Calculated properties

[r2SCAN+rVV10] magnesium mercury cadmium selenide (MgHgCd2Se4) in I-42m: E_hull = 18 meV per atom, cohesive energy = 2.78 eV/atom, theoretical density = 5.70 g/cm³, heat of formation with spin-orbit effects included = -0.778 eV/atom
[HSE06] Ag3PS4 in Pmn21, P 2p3/2 core level: core-electron binding energy (CEBE) measured from the VB top = 131.14 eV
[r²SCAN] Y5Ga2Bi intermetallic in I4/mcm: orbital-resolved DOS at E_F for Y 4d (eV⁻¹ per Y atom) = 0.88, orbital-resolved DOS at E_F for Ga 4s (eV⁻¹ per Ga atom) = 0.024, orbital-resolved DOS at E_F for Ga 4p (eV⁻¹ per Ga atom) = 0.32, orbital-resolved DOS at E_F for Bi 6s (eV⁻¹ per Bi atom) = 0.011, orbital-resolved DOS at E_F for Bi 6p (eV⁻¹ per Bi atom) = 0.069
[BLYP] lead bismuth oxide (Pb4Bi2O) in I4/mmm: atomic volume = 32.4 Å^3/atom
[r²SCAN] LaNi2Cu10 in Fmmm: reflectivity (450 nm) = 55 %, reflectivity (550 nm) = 60 %, reflectivity (633 nm) = 62 %, reflectivity (650 nm) = 63 %
[r²SCAN] SrLaInSn in F-43m: lowest zone-centre optic mode frequency (negative when imaginary) = 93.46 cm^-1
[r²SCAN] V2MnCo9 in P4/mmm: electric field gradient (EFG) V_zz at vanadium nuclei = -0.22 ×10²¹ V/m², (V_xx − V_yy)/V_zz at the V site = 0.00, abs(C_Q) for V = 0.273 MHz, highest zero-field quadrupole resonance frequency of the V nuclei = 0.058 MHz, electric field gradient (EFG) V_zz at manganese nuclei = 0.71 ×10²¹ V/m², (V_xx − V_yy)/V_zz at the Mn site = 0.00
[DD-r2SCANH with spin-orbit coupling] corundum-type Mg4Ta2O9 in P-3c1, on the r2SCAN structure: theoretical E_g^dir = 7.29 eV
[r2SCAN+rVV10] cesium gallium iodide (Cs4GaI5) in I4: mean atoms-in-molecules (AIM) basin volume for Cs = 41.9 Å3, mean atoms-in-molecules (AIM) basin volume for Ga = 30.9 Å3, mean atoms-in-molecules (AIM) basin volume for I = 60.4 Å3
[r2SCAN+rVV10 shifted to the HSE06 gap] WTe2 (tungsten ditelluride) in P-6m2: theoretical absorption onset relative to the band gap = 0.08 eV, 589 nm absorption coefficient due to k-conserving transitions = 22 per μm, limiting efficiency of a 0.5-micrometre-thick solar cell based on the direct absorption spectrum = 30.8 %
[r2SCAN+rVV10] Y6PtTe5 in C2/m: resistivity–mean free path product along the worst axis = 99.9 ×10⁻¹⁶ Ω m²
[r2SCAN+U] potassium mercury nickel oxide (K2Hg3NiO6) in R-3: shear modulus = 19 GPa, elastic modulus = 51 GPa
[r2SCAN with HSE06 band edges] W2O3(PO4)2 in Pnma, F incorporated on the O sublattice, 4c lattice site at (0.49, 0.25, 0.11) in reduced coordinates (remark: further charges may be stable): unpaired-electron count n_unp at a net charge of +1 = 0.00, unpaired-electron count n_unp at a net charge of 0 = 1
[r2SCAN + SOC] BaGeB2S6 in P1, hole-type charge carriers: 900 K Seebeck coefficient when doped to 1e+18 carriers per cubic centimeter = 799 μV/K, 900 K Seebeck coefficient when doped to 1e+19 carriers per cubic centimeter = 600 μV/K, 900 K Seebeck coefficient when doped to 1e+20 carriers per cubic centimeter = 402 μV/K, 900 K Seebeck coefficient when doped to 1e+21 carriers per cubic centimeter = 202 μV/K
[r²SCAN] strontium silver oxide (SrAg6O4) in Pnna: static k value = 13.0
[HSE06] BaV2CoO8 in P-3 (remark: doubtful: the run may have ended in a false, metastable or unconverged electronic or spin state): theoretical VBM–CBM gap = 2.28 eV
[r²SCAN] MgPd3Ag2 intermetallic in Cmmm: electric field gradient (EFG) V_zz at magnesium nuclei = 0.17 ×10²¹ V/m², (V_xx − V_yy)/V_zz at the Mg site = 0.05, abs(C_Q) for Mg = 0.825 MHz, highest zero-field quadrupole resonance frequency of the Mg nuclei = 0.247 MHz
[HSE06] BiAs3Se6 in P2_1/m, (001) in-plane biaxial strain of -1.5%: a-axis lattice constant = 11.56 Å, lattice parameter b = 3.773 Å, c-axis length = 12.82 Å, theoretical density = 5.586 g/cm³, mean nearest-neighbour distance = 2.507 Å, minimum first-shell distance around Bi = 2.742 Å
[r²SCAN] Rb2Pt(OH)6 in R-3: cohesion energy calculated with SO coupling = 3.72 eV/atom
[r2SCAN+U] Sr3Mn2O7 in I4/mmm (remark: without LO-TO splitting): maximum zone-center phonon frequency (no LO-TO splitting) = 648 cm^-1
[r2SCAN+U and HSE06] MgMnO(PO4) in Cc: static k value = 9.3
[SevenNet-l3i5+D3(BJ) (machine-learned potential)] Al5In2GaSb4As4 in P1: formation energy = -0.03 eV/atom
[r2SCAN+U] CuNiGaF6 in P-31c: electric field gradient (EFG) V_zz at fluorine nuclei = -9.11 ×10²¹ V/m², (V_xx − V_yy)/V_zz at the F site = 0.54
[r²SCAN] Fe5Co3 intermetallic in R-3m, Zn incorporated on the Fe sublattice (next to 5 Co and 3 Fe), 1/20 substitution: near-Fermi-level density of states (DOS, window half-width ≈ 0.4 eV) = 0.381 states/eV per atom, spin polarization near E_F = -26.39 %, net spin magnetization integrated over the cell = 73.25 μB, largest on-site spin moment = 2.999 μB
[a dielectric-dependent hybrid + SOC] BaTiO3–K0.5Ag0.5Nb0.25Sb0.75O3 heterointerface on a (001) BaTiO3 substrate: valence band step from K0.5Ag0.5Nb0.25Sb0.75O3 to BaTiO3 = 0.162 eV, theoretical bandgap of BaTiO3 = 3.19 eV, theoretical bandgap of K0.5Ag0.5Nb0.25Sb0.75O3 = 2.70 eV
[r2SCAN+rVV10 with HSE06 band edges] cubic La2O3(110)/BaMg2Bi2(10-11) heterojunction: valence band step from BaMg2Bi2 to La2O3 = -3.81 eV, conduction band step from BaMg2Bi2 to La2O3 = 0.53 eV
[rev-vdW-DF2] ZrAgBi in P4/nmm: shear modulus = 16.2 GPa, elastic modulus = 45.9 GPa
[r2SCAN+rVV10] GaSnON in Pca2_1: phonon free energy at 50 K = 63 meV per atom, phonon free energy at 100 K = 61 meV per atom, phonon free energy at 200 K = 50 meV per atom, phonon free energy at 298 K = 31 meV per atom, phonon free energy at 600 K = -63 meV per atom, phonon free energy at 1000 K = -243 meV per atom
[r2SCAN + SOC] Ca2CeCl8 in C2/m: r2SCAN+SOC band gap = 0.91 eV
[r²SCAN] ordered Sn0.5Ge0.4Si0.1 in Imm2, shear strain of +0.75% between the [001] and [100] directions (remark: without LO-TO splitting): maximum zone-center phonon frequency (no LO-TO splitting) = 345 cm^-1
[SevenNet-l3i5 (machine-learned potential)] SrIrO6I in P312: bulk modulus B = 84 GPa
[r2SCAN+rVV10 shifted to the HSE06 gap] C5H4N4O in C2/c: direct absorption onset at α = 1 μm⁻¹ = 4.27 eV, theoretical absorption onset relative to the band gap = 0.35 eV, direct absorption onset at α = 10 μm⁻¹ = 4.30 eV, 589 nm absorption coefficient due to k-conserving transitions = 0.00 per μm, limiting efficiency of a 0.5-micrometre-thick solar cell based on the direct absorption spectrum = 0.0 %